{"formula": "orthorhombic Ag1 La2 Mg4 Ni1", "sg": "Amm2", "xc": "r²SCAN", "intensity reflection coefficient at 450 nm [%]": 60, "intensity reflection coefficient at 550 nm [%]": 65, "intensity reflection coefficient at 633 nm [%]": 66, "intensity reflection coefficient at 650 nm [%]": 65}
{"formula": "monoclinic Ir3 Rh2 S8", "sg": "C2/m", "xc": "r²SCAN", "abs. cross section per particle volume (small sphere in water, 400–700 nm) [μm²/μm³]": 11, "abs. cross section per particle volume (small sphere in water, 700–1350 nm) [μm²/μm³]": 4.5}
{"formula": "MnCoAl2", "sg": "P4/mmm", "xc": "r²SCAN", "d ln M/d ln V": 1.63, "modulus of hydrostatic compression [GPa]": 128}
{"formula": "trigonal I6 K1 Pu2", "sg": "P-31m", "xc": "r2SCAN+U", "ΔH_f [eV/atom]": -1.6}
{"formula": "monoclinic Mo2 Os1 Ti8", "sg": "C2/m", "xc": "r²SCAN", "volumetric mass density [g/cm³]": 7.14, "formation energy with respect to competing phases [meV atom⁻¹]": 26, "cohesive energy of the solid [eV/atom]": 5.35, "electronic density of states at the Fermi level N(E_F) [per eV per atom]": 0.98}
{"formula": "HfMoN2", "sg": "P63/mmc", "xc": "HSE06", "maximum atomic magnetic moment μ_max [μ_B]": 0.66, "magnetic polarization J [T]": 0.27}
{"formula": "fcc Au(110)/orthorhombic La2TiO5(100)", "xc": "r2SCAN+rVV10", "smallest cross-interface atomic separation [Å]": 2.20, "interface dipole (ID) [eV]": 1.28}
{"formula": "monoclinic Ba2 Ga3 Sr2", "sg": "C2/m", "xc": "r²SCAN", "imaginary part of the dielectric constant due to interband transitions at 3 eV": 6.2, "imaginary part of the dielectric constant due to interband transitions at 5 eV": 3.5}
{"formula": "orthorhombic Li2 O7 Si3", "sg": "Pbcm", "xc": "r²SCAN", "ΔH_f [eV/atom]": -2.9}
{"formula": "tetragonal Ag1 Au1 Cu1 Zn1", "sg": "I-4m2", "xc": "r²SCAN", "CIELAB lightness L*": 95, "a* coordinate in CIELAB color space": -5, "b* value": 31, "C* (CIELAB color)": 31}
{"formula": "rhombohedral Br6 Mn1 Pa1", "sg": "R-3", "xc": "r2SCAN+U+rVV10", "energy above the convex hull [meV atom⁻¹]": 36, "volumetric mass density [g/cm³]": 5.13, "formation enthalpy with spin-orbit coupling [eV/atom]": -1.486}
{"formula": "HgCdS2", "sg": "Pmn21", "xc": "r2SCAN+rVV10", "energy above the convex hull [meV atom⁻¹]": 25, "cohesive energy of the solid [eV/atom]": 2.55, "volumetric mass density [g/cm³]": 6.18, "formation enthalpy with spin-orbit coupling [eV/atom]": -0.494}